Task: estimate the r2SCAN+rVV10 result for ScInS2 [P63/mmc].
Answer: conventional cell volume 177.0 Å³ and number of atoms in the cell 8

Task: estimate the r2SCAN result for the hafnium ruthenium germanide HfRu2Ge [P4/mmm].
Answer: cell volume (Z = 1) 60.01 Å³ and volume per atom 15.00 Å³

Q: What does r2SCAN give for the barium mercury oxide Ba2HgO3 [Pnma]?
A: The volume of the unit cell is 465.4 Å³ and the number of atoms in the cell is 24.

Task: estimate the r2SCAN result for ilmenite-type magnesium metagermanate [R-3].
Answer: unit cell volume (hexagonal axes, 30 atoms) 290.9 Å³

Task: estimate the r2SCAN result for WRu7 intermetallic [P-6m2].
Answer: unit-cell volume 110.2 Å³ and number of atoms in the cell 8

Task: estimate the r2SCAN result for Pd6Cu5Au intermetallic [Cmmm].
Answer: volume of the unit cell 331.4 Å³ and number of atoms in the cell 24

Task: estimate the r2SCAN result for the lithium manganese oxide Li2MnO2 [P4_2/nmc].
Answer: volume of the unit cell (10 atoms) 99.80 Å³ and volume per atom 9.980 Å³

Task: estimate the r2SCAN result for the lead plutonium vanadium oxide PbPuV2O8 [C2/m].
Answer: volume of the conventional unit cell 391.9 Å³, number of atoms in the cell 24 and volume per atom 16.33 Å³